{"formula": "TaVO5", "sg": "P21/c", "xc": "r²SCAN", "electron polaron coupling constant α": 2.43, "polaronic binding energy of a conduction electron [meV]": 195, "electron polaron effective mass [m₀]": 1.3, "hole polaron coupling constant (Froehlich alpha)": 5.51, "mean longitudinal optical phonon energy [meV]": 78}
{"formula": "orthorhombic Mg₃Se₂S", "sg": "Immm", "case": "electron carriers", "xc": "HSE06 + SOC", "Seebeck coefficient at 600 K and a carrier concentration of 1e+18 cm⁻³ [μV/K]": -528, "Seebeck coefficient at 600 K and a carrier concentration of 1e+19 cm⁻³ [μV/K]": -332, "Seebeck coefficient at 600 K and a carrier concentration of 1e+20 cm⁻³ [μV/K]": -151, "Seebeck coefficient at 600 K and a carrier concentration of 1e+21 cm⁻³ [μV/K]": -42}
{"formula": "ullmannite-type IrSbSe", "sg": "P213", "case": "P on Se's site, in the growth that favours it most", "xc": "r2SCAN with HSE06 band edges", "defect formation enthalpy with the Fermi energy at midgap [eV]": 0.56}
{"formula": "rhombohedral Hf₂VCr₃", "sg": "R-3m", "xc": "r²SCAN", "imaginary part of the interband dielectric function at 0.5 eV": 65, "imaginary part of the interband dielectric function at 0.75 eV": 59, "imaginary part of the interband dielectric function at 1 eV": 47, "imaginary part of the interband dielectric function at 1.25 eV": 45, "imaginary part of the interband dielectric function at 1.5 eV": 39, "imaginary part of the interband dielectric function at 2 eV": 33}
{"formula": "cubic sodium sulfide", "case": "oxygen dopant on a sulfur site", "xc": "r2SCAN with HSE06 band edges", "0–0 transition energy for electron capture starting from charge state +1 [eV]": 2.70, "E_rel (e⁻ capture at q = +1) [eV]": 0.93, "⟨ħω⟩ (e⁻ capture, initial q = +1) [meV]": 25, "lower bound on the Huang–Rhys factor S for electron capture in charge state +1": 37.8, "classical barrier for nonradiative electron capture in the +1 charge state [eV]": 0.84, "vertical emission energy for radiative electron capture by the +1 state [eV]": 1.77}
{"formula": "orthorhombic Li₂SiTeSe₂", "sg": "Cmc2₁", "xc": "HSE", "theoretical band gap [eV]": 2.84}
{"formula": "monoclinic Ba₃Zn₂As₄", "sg": "C2/m", "xc": "r²SCAN", "remark": "without LO-TO splitting", "top zone-centre optical mode [1/cm]": 240}
{"formula": "orthorhombic CoIn₂TeO₈", "sg": "Cmmm", "xc": "r2SCAN+U", "mean atomic volume [A^3/atom]": 11.7}